DFT results

With r²SCAN+rVV10, we obtain for Sr2PtGa in R3m a magnetic moment of 0.00 μB/formula unit. With r2SCAN, we obtain for YCu2O4 in C2/c, No. 15 a net magnetisation per formula unit of 0.00 Bohr magnetons. Calculations on Mn5V3 in Cmmm, No. 65 with PBEsol yield a total magnetic moment of 1.89 μB per formula unit. With r2SCAN, we obtain for Y8Co in P-62m, No. 189 a net moment of 0.00 μB/formula unit. With r²SCAN+rVV10, we obtain for RbSm2CuS4 in Cmcm, No. 63 (remark: 4f moments left out) a magnetic moment of 0.00 μB/formula unit. Calculations on BiCr2TaO8 in Cmmm, No. 65 with r²SCAN+U yield a net magnetic moment of 0.00 μB/formula unit. Calculations on RbTlAgF6 in C2 with r2SCAN yield a total magnetic moment per formula unit of 1.00 μB. With r2SCAN, we obtain for Ba5In2NbO10 in P4/mmm, No. 123 a magnetic moment of 0.00 μB per formula unit. With r2SCAN, we obtain for LiAgCu2Se2 in P4mm, No. 99 a total spin moment of 0.00 μB/formula unit. With PBEsol, we obtain for HfVO4 in Pmc2_1, No. 26 (remark: another spin order may be lower) a total spin moment of 0.99 μB/formula unit. With r²SCAN+rVV10, we obtain for GeNbCl5F3 in P-1, No. 2 a net magnetisation per formula unit of 0.00 Bohr magnetons. With PBEsol, we obtain for MnAl3 in Fmmm, No. 69 (remark: another spin order may be lower) a net moment of 1.74 μB/formula unit. Calculations on Al4SnO7 in Pmn2_1, No. 31 with HSE06 yield a total magnetic moment of 0.00 μB/formula unit. With r²SCAN+U, we obtain for tavorite LiCo(SO4)F a magnetic moment of 0.00 μB/formula unit. With r²SCAN+rVV10, we obtain for FeZnSb6 in C2/m, No. 12 a total spin moment of 0.00 μB/formula unit. Calculations on SrNiC in Cm, No. 8 with r2SCAN (remark: the magnetic order is undecided) yield a magnetic moment of 0.00 μB/formula unit. With HSE06, we obtain for K2EuCdBiSb in I212121 (remark: another spin order may be lower) a magnetic moment of 7.00 μB per formula unit. With r²SCAN+D4, we obtain for Ge2Te in Cmcm, No. 63 a magnetic moment of 0.00 μB per formula unit. With RPBE, we obtain for Co2PtNi9 in P4/mmm, No. 123 (remark: another spin order may be lower) a magnetic moment of 9.46 μB/formula unit. With r2SCAN, we obtain for SrHfPtAu2 in Pmmn a magnetic moment of 0.00 μB per formula unit. Calculations on Co3Ir5 in Cmmm, No. 65 with r2SCAN yield a magnetic moment of 0.00 μB per formula unit. With optB86b-vdW, we obtain for AuGeTe in Pmn2_1, No. 31 a net magnetic moment of 0.00 μB per formula unit. Calculations on SrZr(BO3)2 in R-3, No. 148 with r²SCAN+rVV10 yield a total spin moment of 0.00 μB per formula unit. With LDA, we obtain for Fe2Ge in P6_3/mmc, No. 194 (remark: another spin order may be lower) a net magnetisation per formula unit of 3.90 Bohr magnetons. With r2SCAN, we obtain for Ag3SBr in R3, No. 146 a magnetic moment of 0.00 μB per formula unit. With r2SCAN, we obtain for LaMnSi2 in Pnma a total magnetic moment of 0.00 μB/formula unit. Calculations on InCrF4 in P-43m, No. 215 with PBEsol (remark: another spin order may be lower) yield a magnetic moment of 3.0 μB per formula unit. With PBEsol, we obtain for WTi3O8 in Immm, No. 71 (remark: another spin order may be lower) a total magnetic moment per formula unit of 0.88 μB. With SCAN, we obtain for Cs2MnTe2 in Ibam, No. 72 (remark: other calculations of this phase find no net moment) a magnetic moment of 5.0 μB per formula unit. Calculations on SmRh2Ge2 in I4/mmm, No. 139 with r²SCAN+SOC (remark: other calculations of this phase find no net moment) yield a net magnetic moment of 5.77 μB/formula unit. Calculations on AcRhO3 in Pm-3m with r2SCAN yield a magnetic moment per formula unit of 0.00 μB. Calculations on Tl3InSn3O12 in P-1, No. 2 with r2SCAN yield a magnetic moment of 0.00 μB per formula unit.